Task: estimate the r2SCAN+rVV10 result for AcK2SbTe4 in P2/m.
Answer: first-neighbor distance r(Sb–Te) 3.13 Å, first-neighbor distance r(Ac–Te) 3.30 Å and first-neighbor distance r(K–Te) 3.45 Å

Task: estimate the WC result for Pb2Hg4SSe5 in P3m1 (remark: doubtful: it includes the strain energy of another functional's geometry).
Answer: heat of formation -0.20 eV/atom

Q: What does r2SCAN+rVV10 give for Hg2MgRb3Cl9 in P-3m1?
A: The heat of formation is -1.71 eV/atom.

Q: What does r2SCAN+DMFT at 600 K with a fixed double counting give for Sn8Ir6Fe4Ta7Ti in P-4m2 (double counting: fixed, bands: r2scan, kelvin: 600)?
A: The spectral weight on magnetic ions normalised to the total at the poorer edge of the DMFT energy gap, assigned 0 if there is no gap or a broad band sets it is 0.00 %.

Q: What does r2SCAN give for Al3Cu2NiHf3 in P-62m?
A: The cell volume per atom is 15.8 Å³/atom.

Q: What does r2SCAN give for Y2Ru3Si5 in P4/mnc?
A: The average Bader volume of Y is 14.6 Å³, the average Bader volume of Ru is 18.4 Å³ and the average Bader volume of Si is 15.3 Å³.

Q: What does r2SCAN+rVV10 give for Mn3Mo2Si in R-3m?
A: The magnetization M is 0.84 μB per atom.

Task: estimate the HSE06 result for Mg6SeS5 in C2/m.
Answer: ε_inf 5.11, optical refractive index 2.26, birefringence δ 0.000, sub-bandgap reflectance 0.149 and electronic polarizability αe 29.9 Å³ per formula unit

Q: What does r2SCAN give for Pt2Sc5Sb in I4/mcm?
A: The mean E_vac for a set of vacancies is 1.45 eV.

Task: estimate the r2SCAN+rVV10 result for Cs2PoBr2Cl4 in I4/mmm.
Answer: mean energy of the filled chlorine 3p states measured from the valence band edge -1.77 eV

Task: estimate the r2SCAN+rVV10 result for PdN2F3 in C2/m.
Answer: effective mass of electrons 3.30 m_0

Q: What does r2SCAN+rVV10 with HSE06 band edges give for aluminum on the tin site in SnS2 in R-3m (6c site (0, 0, 0.44))?
A: The no. of unpaired electrons for defect charge +1 is 0.00, the no. of unpaired electrons for defect charge 0 is 1 and the no. of unpaired electrons for defect charge -1 is 0.00.

Task: estimate the r2SCAN result for Pd2ScY3 in Immm.
Answer: magnitude of CQ(Pd) 210 MHz and highest Pd NQR frequency 56.9 MHz

Task: estimate the r2SCAN+rVV10 result for cubic perovskite-type KTaO3(110) with a Pt(001) overlayer.
Answer: interface spacing 1.89 Å

Q: What does r2SCAN+rVV10 give for PbPoO3 in Cc?
A: The modulus of elasticity in shear is 14 GPa and the modulus of elasticity is 38 GPa.

Q: What does r2SCAN with HSE06 band edges give for a Be/CdTe(110) Schottky contact (remark: this method failed a lab check: a barrier's change between two contacts on one III–V crystal; this method failed a lab check: a barrier's change between two nitrides or other such compounds on Si or Ge)?
A: The barrier height ΦBn is 0.04 eV and the barrier height ΦBp is 1.20 eV.

Q: What does r2SCAN+rVV10 give for SiO2(001) (I-42d) covered by TbVO4(110) (I41/amd)?
A: The shortest interatomic distance across the interface is 1.64 Å.

Task: estimate the r2SCAN+rVV10 result for PdCs2As2 in Cmcm (remark: the magnetic order is undecided).
Answer: magnetization M 0.16 μB per atom

Q: What does r2SCAN+rVV10 give for Y2KPTe2 in P-3m1?
A: The cell volume per atom is 30.1 Å³/atom.

Q: What does r2SCAN give for Ga3Zn5Y2 in Ibam?
A: The heat of formation is -0.49 eV/atom.

Task: estimate the r2SCAN+rVV10 result for C18H18N2O8 in P-1.
Answer: average partial charge on carbon by Bader partitioning 0.49 e, average partial charge on hydrogen by Bader partitioning 0.22 e, average partial charge on oxygen by Bader partitioning -1.25 e and average partial charge on nitrogen by Bader partitioning -1.35 e

Q: What does r2SCAN give for the Co3Y2Si5(110) surface in Ibam (top layer half a layer of Y, then 2 Si)?
A: The vacuum work function is 3.95 eV.

Task: estimate the r2SCAN+rVV10 result for Ti2SiO6 in I-4.
Answer: magnetization M 0.00 μB per atom

Task: estimate the HSE06 result for Pr2CaB10O19 in C2 (remark: 4f levels left out).
Answer: theoretical minimum direct energy gap 7.53 eV